DFT results

At the r2SCAN level, cubic Rh₃S₄ [Fd3̄m] shows an EFG Vzz (S) of 2.53 ×10²¹ V/m², an EFG asymmetry parameter η at the S site of 0.00, a modulus of the sulfur nuclear quadrupole coupling e²Qq/h of 4.24 MHz and a S NQR frequency ν_NQR (highest line) of 2.12 MHz.

At the r²SCAN+rVV10 level, hexagonal LaHBr₂ [P6₃/mmc] (300 K) shows a median group velocity vg of the heat carriers in the direction of maximum thermal conductivity of 1.9 km s⁻¹ and a κ-weighted median phonon lifetime for transport along the most conductive direction of 16 ps.

At the r2SCAN level, cubic La₆Mg₂₃P [Fm3̄m] shows an rms atomic displacement of lanthanum per Cartesian direction at 298 K of 0.104 Å, an rms atomic displacement of magnesium per Cartesian direction at 298 K of 0.116 Å and an rms atomic displacement of phosphorus per Cartesian direction at 298 K of 0.110 Å.

According to r2SCAN, orthorhombic ScPdAl₄ [Cmcm] has an unscreened Drude plasma energy of 4.09 eV, a minimum principal-axis bare plasma energy ħω_p,min of 2.63 eV, a ħω of the lowest plasmon of 15.58 eV, a solar absorptivity of the opaque material of 38 %, a light transmittance τv of a 10 nm layer of 15 % and a hyperbolic window width of 0.00 eV.

At the r2SCAN level, monoclinic Fe₇Al₃ [C2/m] shows a NN Fe–Al separation of 2.49 Å and a shortest Fe–Fe distance of 2.53 Å.

At the PBEsol level, monoclinic Cu₂CdSiSe₃Te [Cm] shows a bulk elastic modulus of 66 GPa.

At the r2SCAN level, Cs2Zn3NpF12 [R-3m] shows a ΔE_hull of 38 meV per atom, a crystal binding energy relative to isolated atoms of 4.22 eV/atom, a ρ_calc of 4.92 g/cc and an E_form (SOC) of -3.079 eV/atom.

At the r²SCAN+rVV10 with HSE06 band edges level, the SnS(100) (Pnma)/ZnTe(110) (F4̄3m) interface shows a valence band discontinuity ΔEv (positive if higher in SnS) of 0.55 eV.

At the r2SCAN level, the YIn/diamond(111) contact shows a specific interface energy γi of 3.10 J m⁻².

At the r2SCAN level, trigonal Ti₃Fe₈Pt [P3m1] shows a C11 of 282 GPa, a C12 of 98.4 GPa, a C13 of 87.1 GPa, a C33 of 277 GPa, a C44 of 60.9 GPa and a C14 of -3.4 GPa.

According to r2SCAN, triclinic Rh₂IrPt₆ [P1̄] has a Rh 4d projected DOS at the Fermi level (states/eV per Rh atom) of 1.78, an Ir 5d projected DOS at the Fermi level (states/eV per Ir atom) of 1.97 and a Pt 5d projected DOS at the Fermi level (states/eV per Pt atom) of 1.06.

At the r2SCAN level, Li2TaNbOs2Si2 [P-4m2] shows a valence-band hole effective mass within the ab plane of 0.55 mₑ and a c-axis hole effective mass of 0.53 mₑ.

According to r2SCAN, HfO2 [Pbcn] has a ρ_calc of 9.51 g/cc, an energy above the lowest-energy combination of other phases of 27 meV per atom and a crystal binding energy relative to isolated atoms of 7.79 eV/atom. When HfO2 (phase not stated) is measured, the cohesive energy is 7.815 eV per atom (heats of formation). When HfO2 (tetragonal, P42/nmc) is measured, the density is 10 g/cm³.

At the r2SCAN level, tetragonal HfPd₅Zn₄ [P4/mmm] shows an absorption cross section per unit volume of a small sphere in water from 400 to 700 nm of 27 μm²/μm³ and an absorption cross section per unit volume of a small sphere in water from 700 to 1350 nm of 4.1 μm²/μm³.

At the r2SCAN level, La2Cu15Ag2 [R-3m] shows a real dielectric function ε1(633 nm) of -9.3 and an imaginary part of the dielectric function at 633 nm of 11.

At the r2SCAN level, a (111̄) slab of monoclinic ordered Mg₀.₅Hg₀.₅F₂ [P2₁/c] shows a surface ionization potential of 8.1 eV.

At the r²SCANh level, malayaite (CaSnSiO₅) shows a computed Eg of 5.2 eV.

At the r²SCAN + SOC level, orthorhombic YAsSe [Pnma] (remark: The undoped crystal's own electrons and holes change the coefficient by 10 μV/K or more up to 10¹⁹ per cm³ at 300 K, up to 10²⁰ at 600 K and up to 10²⁰ at 900 K, and the second set's often at heavier doping and lower temperature too. Those values, of which some even have their sign reversed, hang on the gap, and on giving electrons and holes the same relaxation time. r2SCAN usually makes a gap too narrow) shows a thermoelectric power of the undoped crystal parallel to the c axis at 300 K of 114 μV K⁻¹, a thermoelectric power of the undoped crystal parallel to the c axis at 600 K of 28 μV K⁻¹ and a thermoelectric power of the undoped crystal parallel to the c axis at 900 K of -42 μV K⁻¹.

At the PBEsol+DMFT level, tetragonal Ni₅AlAs [P4/mmm] shows a largest persistent d-electron local moment in the paramagnet of 0.036 Bohr magnetons, a largest unscreened (instantaneous) d-shell local moment of 0.990 Bohr magnetons and a m*/m_band of 1.341.

According to r²SCAN with HSE06 band edges, interstitial Ga in GaVO4 [Cmcm] has a (2+/3+) thermodynamic transition level above the valence band edge of 1.53 eV, a (2+/3+) thermodynamic transition level below the conduction band edge of 3.24 eV, a (+/2+) thermodynamic transition level above the valence band edge of 3.04 eV, a (+/2+) thermodynamic transition level below the conduction band edge of 1.72 eV, a (0/+) thermodynamic transition level above the valence band edge of 3.77 eV and a donor ionization energy (0/+) of 1.00 eV.

At the r²SCAN+rVV10 level, C18H16CoN6O2S2 [P-1] shows an absolute difference between majority- and minority-spin VBM energies of 0.43 eV and an absolute difference between majority- and minority-spin CBM energies of 0.51 eV.

According to r2SCAN, Li2SrP2O7 [R32] has a modulus of the strontium nuclear quadrupole coupling e²Qq/h of 36.5 MHz, a Sr NQR frequency ν_NQR (highest line) of 6.09 MHz, an EFG Vzz (P) of 6.62 ×10²¹ V/m² and an EFG asymmetry parameter η at the P site of 0.00.

According to r²SCAN+rVV10 shifted to the HSE06 gap, tetragonal Cs₂Cu₂TiSe₄ [P4₂/mcm] has a n∞ of 2.39, an ε∞ of 5.70, a 589 nm refractive index of 2.60, a double refraction at long wavelengths of 0.173, a Δn(589 nm) of 0.251 and a direct absorption onset at α = 1 μm⁻¹ of 2.72 eV.

At the r²SCAN+D3(BJ) level, 1T-VS2 [P-3m1] shows a length of lattice vector a of 3.247 Å and a lattice constant c of 5.701 Å. In experiments on it, a = 3.22, c = 5.75 Å.